First-principles data

RuRh2Al3 [P4/mmm]; AM05+SOC; cell volume V (6 atoms) 78.57 Å³; volume per atom 13.10 Å³
ordered Cd₀.₅Hg₀.₂₅Zn₀.₂₅S [No. 38]; PET-OMAD-S (machine-learned potential); volume of the unit cell (16 atoms) 374.4 Å³
La₂CuSn₆ [No. 38]; r2SCAN meta-GGA; unit cell volume (Z = 2) 487.1 Å³; volume per atom 27.06 Å³
TiPtSi2 [Pmn21]; DFT (PBEsol); unit-cell volume 120.5 Å³; number of formula units Z 2